Simulation summary

## Ca2 O1 Sb2 Sr2 in I4/mmm, no. 139
r2SCAN and r2SCAN+rVV10 results
wavenumber of the highest-lying longitudinal polar phonon: 350 cm⁻¹

## Cd1 O2 Zn1 in Pna2$_{1}$, no. 33
r²SCAN results
wavenumber of the highest-lying longitudinal polar phonon: 538 cm⁻¹

## Ba1 S1 Se1 in Cmcm, no. 63
r2SCAN and r2SCAN+rVV10 results
wavenumber of the highest-lying longitudinal polar phonon: 387 cm⁻¹

## F3 O2 Ti2 in Cc, no. 9
r2SCAN+U and HSE06 results
wavenumber of the highest-lying longitudinal polar phonon: 831 cm⁻¹